* Al4NP2As (Pmm2, No. 25): TM unit cell volume 141.2 Å³, number of formula units Z 1